DFT results

trigonal LiSrUBr₆ in P3̄1c
functional: r²SCAN+U
in-plane electron effective mass m*ab: 12 m_0
me* along c: 6.8 m_0

orthorhombic OsSi₂ in Cmce
functional: r2SCAN
me* along b: 0.40 m_0
effective electron mass in the a direction: 0.46 m_0
me* along c: 0.82 m_0

Hg3SbAsS3 in P21/c
functional: r²SCAN+rVV10
effective mass of electrons at an angle of 16° to the crystallographic a axis: 0.38 m_0
effective electron mass m*e (⊥ to that direction): 0.74 m_0

tetragonal CeNpS₄ in P4/mmm
functional: r2SCAN
in-plane electron effective mass m*ab: 13 m_0
me* along c: 34 m_0

RbK2VSe4 in I-42m
functional: r²SCAN+rVV10
in-plane electron effective mass m*ab: 1.4 m_0
me* along c: 1.1 m_0

rhombohedral NaCoF₆ in R3̄m
functional: r²SCAN+U
in-plane electron effective mass m*ab: 27 m_0
me* along c: 20 m_0

tetragonal Na₂InGaTe₄ in I4̄
functional: r²SCAN+rVV10
in-plane electron effective mass m*ab: 0.24 m_0
me* along c: 0.28 m_0

NaPb2AcS4 in I4/mmm
functional: r²SCAN+rVV10
in-plane electron effective mass m*ab: 0.14 m_0
me* along c: 0.85 m_0

orthorhombic Cs₂USe₃ in Cmcm
functional: r²SCAN+rVV10
me* along c: 3.0 m_0

orthorhombic KCe₂Cl₄F₃ in Cmmm
functional: r²SCAN+U
me* along b: 20 m_0
effective electron mass in the a direction: 20 m_0
me* along c: 39 m_0

orthorhombic CsSr₂PaO₅ in Immm
functional: r2SCAN
me* along b: 7.6 m_0
effective electron mass in the a direction: 14 m_0
me* along c: 25 m_0

Na2PbPaCl8 in P2/m
functional: r²SCAN+rVV10
electron effective mass at 18° from the normal to the ab plane: 30 m_0
me* along b: 35 m_0